According to r2SCAN, CdZnSi2P4 in I-4 has a phonon entropy at 50 K of 17.6 J/(mol K), a phonon entropy at 100 K of 56.8 J/(mol K), a phonon entropy at 200 K of 134.4 J/(mol K), a phonon entropy at 298 K of 196.8 J/(mol K), a phonon entropy at 600 K of 324.0 J/(mol K) and a phonon entropy at 1000 K of 423.2 J/(mol K).
According to r2SCAN, cubic sodium sulfide (Na2S) has a phonon entropy at 50 K of 6.3 J/(mol K), a phonon entropy at 100 K of 27.3 J/(mol K), a phonon entropy at 200 K of 66.6 J/(mol K), a phonon entropy at 298 K of 93.6 J/(mol K), a phonon entropy at 600 K of 144.3 J/(mol K) and a phonon entropy at 1000 K of 182.1 J/(mol K). As measured, it has a standard entropy of 96 J/(mol K).
At the r2SCAN+U level, spinel zinc ferrite (ZnFe2O4) shows a phonon entropy at 50 K of 4.9 J/(mol K), a phonon entropy at 100 K of 25.9 J/(mol K), a phonon entropy at 200 K of 79.1 J/(mol K), a phonon entropy at 298 K of 127.4 J/(mol K), a phonon entropy at 600 K of 233.1 J/(mol K) and a phonon entropy at 1000 K of 318.5 J/(mol K). In the lab, it shows a standard entropy of 150.7 J/(mol K) (franklinite, 298.15 K).
According to r2SCAN+U, CoGaTeO6 in P42nm has a phonon entropy at 50 K of 3.6 J/(mol K), a phonon entropy at 100 K of 21.6 J/(mol K), a phonon entropy at 200 K of 76.5 J/(mol K), a phonon entropy at 298 K of 130.5 J/(mol K), a phonon entropy at 600 K of 257.4 J/(mol K) and a phonon entropy at 1000 K of 365.4 J/(mol K).